DFT results

CoCl2 in P-3m1
functional: r²SCAN+rVV10
unit cell volume: 232.1 Å³
number of atoms in the cell: 12

Tc4Sr3O12 in Im-3m
functional: r²SCAN
cell volume V: 476.5 Å³
number of formula units Z: 2

L10 AlTi
functional: PET-OMAD-S (machine-learned potential)
volume of the unit cell (Z = 1): 31.55 Å³
volume per atom: 15.78 Å³

Pt5Ag3 in Amm2
functional: PET-OMAD-S (machine-learned potential)
volume of the conventional unit cell: 248.7 Å³
number of formula units Z: 2

C11H10Cl2N2NiO in P-1
functional: r²SCAN+rVV10
conventional cell volume: 575.6 Å³
number of atoms in the cell: 54

TiCa2GeO6 in P4/mmm
functional: CHGNet 0.3.0 (machine-learned potential)
volume of the unit cell (Z = 1): 113.4 Å³

HfSc3N4 in Cmmm
functional: r²SCAN
volume of the conventional unit cell: 182.2 Å³
number of formula units Z: 2

YbCl2 in Pnnm
functional: MS-PBEl
cell volume (Z = 2): 169.6 Å³
volume per atom: 28.26 Å³

PbSiGe2 in R3m
functional: SevenNet-0 (machine-learned potential)
remark: doubtful: it relaxed to a cell whose proportions differ from the given one's by over 8%
cell volume V (hexagonal axes, Z = 3): 332.4 Å³
volume per atom: 27.70 Å³

Ga2Pd2Sc in P-3m1
functional: HSE
cell volume V: 88.27 Å³
number of atoms in the cell: 5

Zr2As2S in P-3m1
functional: r²SCAN
unit cell volume (Z = 1): 120.8 Å³

Pd6Sc2B in Fm-3m
functional: GGA-PBEsol
unit cell volume (36 atoms): 528.2 Å³

Ge5Si2C in P3m1
functional: HSE
cell volume V (Z = 1): 154.5 Å³
volume per atom: 19.31 Å³

Zr2TiMoS8 in P2/m
functional: rev-vdW-DF2
volume of the conventional unit cell: 239.9 Å³
number of atoms in the cell: 12

K2GeF6 in P-3m1
functional: LDA
volume of the conventional unit cell (Z = 1): 115.0 Å³

Au3Na2Si2 in C2/m
functional: r²SCAN
cell volume V (Z = 2): 271.2 Å³

gamma-Ge3N4 in Fd-3m
functional: LDA
volume of the conventional unit cell (Z = 8): 548.8 Å³
volume per atom: 9.800 Å³

Rb2VF7 in Pmmn
functional: PBE+U
unit cell volume (Z = 2): 367.6 Å³

Pt2Ta in Immm
functional: HSE
conventional cell volume: 94.14 Å³
number of formula units Z: 2
volume per atom: 15.69 Å³

CaCsSbBr6 in P312
functional: HSE
unit cell volume (9 atoms): 389.4 Å³

KIr4Al3As in P4/nmm
functional: r²SCAN+rVV10
cell volume V (18 atoms): 296.3 Å³
volume per atom: 16.46 Å³

ordered Ba0.5Sr0.5HfO3 in Cmmm
functional: r²SCAN
unit cell volume: 284.4 Å³
number of atoms in the cell: 20

GaNi4Sc in Cmmm
functional: optB88-vdW
volume of the unit cell: 160.9 Å³
number of atoms in the cell: 12
volume per atom: 13.40 Å³

W4PoO15 in P-1
functional: r²SCAN+U
conventional cell volume (Z = 4): 1042 Å³
volume per atom: 13.03 Å³